## double perovskite Ca3WO6(10-1)/cubic CdTe(110)
r²SCAN+rVV10 with HSE06 band edges results
valence-band offset (Ca3WO6 minus CdTe): -2.61 eV
conduction-band offset (Ca3WO6 minus CdTe): 0.714 eV

## rhombohedral CuInO2(01-12)/rhombohedral CuRhO2(10-14)
r²SCAN+rVV10 with HSE06 band edges results
valence-band offset (CuInO2 minus CuRhO2): 0.181 eV
conduction-band offset (CuInO2 minus CuRhO2): -0.423 eV

## rhombohedral RbIO3(11-20)/tetragonal ScVO4(100)
r²SCAN+rVV10 with HSE06 band edges results
valence-band offset (RbIO3 minus ScVO4): 0.544 eV
conduction-band offset (RbIO3 minus ScVO4): -0.00774 eV

## rhombohedral LiCoO2(10-14)/cubic ZnS(110)
r²SCAN+rVV10 with HSE06 band edges results
valence-band offset (LiCoO2 minus ZnS): -0.19 eV
conduction-band offset (LiCoO2 minus ZnS): 0.66 eV

## orthorhombic CaSO4(100)/monoclinic V2O5(001)
r²SCAN+rVV10 with HSE06 band edges results
valence-band offset (CaSO4 minus V2O5): 1.39 eV
conduction-band offset (CaSO4 minus V2O5): 6.77 eV

## Fm-3m CaS(100) on R-3m Ba3As2O8(01-12)
r²SCAN+rVV10 with HSE06 band edges results
valence-band offset (CaS minus Ba3As2O8): 2.89 eV
conduction-band offset (CaS minus Ba3As2O8): 0.0171 eV

## tetragonal CdSiAs2(110)/tetragonal ZnSnP2(110)
hybrid DFT (HSE06) results
remark: not checked against measurements
valence-band offset (CdSiAs2 minus ZnSnP2): 0.16 eV
conduction-band offset (CdSiAs2 minus ZnSnP2): -0.10 eV

## cubic CdSe(110)/cubic CdS(110)
r²SCAN+rVV10 with HSE06 band edges results
valence-band offset (CdSe minus CdS): 0.61 eV

## F-43m CdSe(110) on Pnma BaCl2(100)
r²SCAN+rVV10 with HSE06 band edges results
valence-band offset (CdSe minus BaCl2): 2.56 eV
conduction-band offset (CdSe minus BaCl2): -2.30 eV

## half-Heusler TmNiSb(110)/rhombohedral BiAlO3(11-20)
r²SCAN+rVV10 with HSE06 band edges results
remark: 4f levels left out
valence-band offset (TmNiSb minus BiAlO3): 3.33 eV
conduction-band offset (TmNiSb minus BiAlO3): 0.0299 eV

## P41212 TeO2(101) on P63/mmc BN(0001)
r²SCAN+rVV10 with HSE06 band edges results
valence-band offset (TeO2 minus BN): -0.18 eV
conduction-band offset (TeO2 minus BN): -1.58 eV

## tetragonal ZnSiAs2(100)/B3 BeTe(100), lattice match 2
r²SCAN+rVV10 with HSE06 band edges results
remark: not checked against measurements
valence-band offset (ZnSiAs2 minus BeTe): -0.12 eV
conduction-band offset (ZnSiAs2 minus BeTe): -0.81 eV

## Fd-3m Ge(100) on I4/mmm Ca4Sb2O(001), fit 2
r²SCAN+rVV10 with HSE06 band edges results
valence-band offset (Ge minus Ca4Sb2O): 0.549 eV
conduction-band offset (Ge minus Ca4Sb2O): -0.145 eV

## rhombohedral InSe(0001)/rhombohedral Tl2O(0001)
r²SCAN+rVV10 with HSE06 band edges results
valence-band offset (InSe minus Tl2O): -0.49 eV
conduction-band offset (InSe minus Tl2O): -0.33 eV

## Fddd Ag2SO4(001) on P63mc GaN(11-20)
r²SCAN+rVV10 with HSE06 band edges results
valence-band offset (Ag2SO4 minus GaN): -0.318 eV
conduction-band offset (Ag2SO4 minus GaN): -0.354 eV

## monoclinic HfO2(11-1)/tetragonal FeF2(110)
r²SCAN+rVV10 with HSE06 band edges results
valence-band offset (HfO2 minus FeF2): -2.46 eV
conduction-band offset (HfO2 minus FeF2): -0.51 eV